Calculated properties

BLYP predicts that YNi2B2C in I4/mmm has a unit cell volume (Z = 2) of 135.6 Å³ and a volume per atom of 11.30 Å³. r²SCAN gives the Zr-In-Ga compound Zr₅In₃Ga in No. 193 a unit cell volume (Z = 2) of 390.8 Å³. PBEsol gives the Sc-Rh-Sn compound Sc₂RhSn in No. 123 a unit cell volume of 76.41 Å³ and a number of atoms in the cell of 4. LAK predicts that RhNiP (rhodium nickel phosphide) in No. 216 has a unit cell volume (Z = 4) of 160.8 Å³. r²SCAN predicts that zinc-blende CuBr has a unit cell volume of 180.4 Å³ and a number of atoms in the cell of 8. r2SCAN+rVV10 gives Cs3NaCd4Te6 in C2 a unit cell volume of 1032 Å³ and a number of atoms in the cell of 28. PBEsol gives Cd₃GeN in No. 221 a unit cell volume (5 atoms) of 92.42 Å³ and a volume per atom of 18.48 Å³. PBEsol predicts that β-PtO₂ has a unit cell volume (6 atoms) of 63.92 Å³ and a volume per atom of 10.65 Å³. r2SCAN+rVV10 predicts that W₃RuCN₃ in No. 156 has a unit cell volume (8 atoms) of 81.61 Å³. r²SCAN gives SrAl₂ZrO₆ (strontium aluminum zirconium oxide) in No. 155 a unit cell volume (hexagonal axes, Z = 3) of 306.5 Å³. r²SCAN gives YCoSi (yttrium cobalt silicide) in No. 129 a unit cell volume (6 atoms) of 105.2 Å³ and a volume per atom of 17.54 Å³. revTPSS predicts that SiGe₅P₈ in No. 6 has a unit cell volume of 319.2 Å³ and a number of formula units Z of 1.